compound, space group, functional, result
Sc2Pt2Zn3, C2/m, DFT-r2SCAN, worst-axis resistivity scaling figure of merit ρ_0 × λ 21.6 ×10⁻¹⁶ Ω m²
ordered In0.6Al0.4As0.2Sb0.8, R3m, PBEsol0+SOC, theoretical band gap 0.66 eV
Chevrel-phase UMo6S8, -, DFT-r2SCAN, U 6d PDOS per atom integrated over occupied states 2.0; U 5f PDOS per atom integrated over occupied states 3.1; mean energy of the filled uranium 5f states measured from the Fermi level -0.41 eV; Mo 4d PDOS per atom integrated over occupied states 5.2; mean energy of the filled molybdenum 4d states measured from the Fermi level -2.67 eV; S 3p PDOS per atom integrated over occupied states 4.5
Ti3NbAs2, Pmc21, DFT-r2SCAN, mean atomic volume 16.1 Å3/atom